DFT results

alpha-cristobalite SiO2 [P41212] by HSE06+BSE → lowest direct exciton binding energy 1.260 eV, index of refraction n at a wavelength of 589 nm accounting for electron-hole attraction 1.525; vs experimental value: refractive index 1.484 (α-cristobalite, at 589.2 nm); SiO2 (α-quartz, P3121): exciton binding energy 0.6 eV (single crystal, approximate, absorption edge minus first exciton peak)
Ca3Ga2P4 [C2/c], P-on-Ga antisite by r²SCAN with HSE06 band edges (remark: further charges may be stable) → zero-phonon line (ZPL) for hole capture at q = -2 1.01 eV, reorganization energy for hole capture by the q = -2 defect 0.43 eV, average vibrational quantum for hole capture by a center of charge -2 26 meV, lower bound on the electron–phonon coupling strength (Huang–Rhys S) for hole capture at defect charge -2 16.5, classical barrier for nonradiative hole capture in charge state -2 0.19 eV, PL band maximum ħω_max for radiative capture of a VBM hole in charge state -2 0.58 eV
Ba3Pt3Zn2 [Cmcm] by DFT-r2SCAN → total DOS at the Fermi energy calculated with SOC 0.49 per eV per atom
Ga3Se4 [Amm2] by r²SCAN+rVV10 → crystallographic density D_x 4.63 g/cc, energy relative to competing phases 60 meV atom⁻¹, energy of cohesion 3.47 eV per atom
Rb2Se2 [P-62m] by r²SCAN + SOC (remark: The undoped crystal's own electrons and holes change the coefficient by 10 μV/K or more up to 10¹⁹ per cm³ at 900 K, and the second set's often at heavier doping and lower temperature too. Those values hang on the gap, and on giving electrons and holes the same relaxation time. r2SCAN usually makes a gap too narrow. HSE06 gives these bands a gap of 1.74 eV) → undoped Seebeck coefficient α at 600 K (scattering rate ∝ DOS) -940 μV/K, undoped Seebeck coefficient α at 900 K (scattering rate ∝ DOS) -660 μV/K
F3HLu4O4 [Pm] by DFT-PBEsol → low-frequency dielectric constant 14.0
Ag3Ba3Mg8 [Immm] by DFT-r2SCAN → ρλ figure of merit along the worst transport axis 28.3 ×10⁻¹⁶ Ω m²
ordered SnS0.2Se0.6Te0.2 [R3m] by DFT-r2SCAN (remark: without LO-TO splitting) → highest Γ-point phonon frequency 205 1/cm
La3S8Y5 [R-3m] by DFT-r2SCAN → visible light transmittance of a 10 nm film 73 %, width of the energy range where the principal components of Re ε differ in sign 0.00 eV, average interband ε₂ between 800 and 2500 nm 4.9
Cu2HgO4Rb4 [C2/m] by r²SCAN+U → shear modulus G 11 GPa, elastic modulus (E) 29 GPa
Ga3Hf2Zn3 [Pmmm] by DFT-r2SCAN → density of states at the Fermi level 0.22 per eV per atom
KCaErCl6 [P-31c] by r²SCAN+rVV10 (remark: 4f levels left out) → energy above the convex hull 16 meV atom⁻¹, crystallographic density D_x 2.81 g/cc